When triclinic Hf$_2$Zr$_{13}$ [No. 2] is calculated with r2SCAN, the energy above hull (E$_{hull}$) is 37 meV/atom, the E$_{coh}$ is 5.76 eV atom⁻¹, the density of states at the Fermi level is 0.83 per eV per atom, the unenhanced Sommerfeld coefficient γ is 29.4 mJ/(mol K²), the calculated density is 7.37 g/cm^3 and the formation energy per atom including spin-orbit coupling is 0.024 eV atom⁻¹. When Mn2RhPd9 [P4/mmm] is calculated with r2SCAN, the energy above hull (E$_{hull}$) is 38 meV/atom, the E$_{coh}$ is 4.29 eV atom⁻¹, the density of states at the Fermi level is 0.80 per eV per atom, the unenhanced Sommerfeld coefficient γ is 22.7 mJ/(mol K²) and the calculated density is 10.92 g/cm^3.